First-principles data

With DFT-r2SCAN, we obtain for V2Rh3Ir3 [Pm] a density of states at the Fermi energy including spin-orbit interaction of 0.45 per eV per atom and a SOC-corrected cohesive energy of 6.02 eV atom⁻¹.

Calculations on Y3AuAl3Sn2 [P-62m] with DFT-r2SCAN yield a density of states at the Fermi energy including spin-orbit interaction of 0.45 per eV per atom.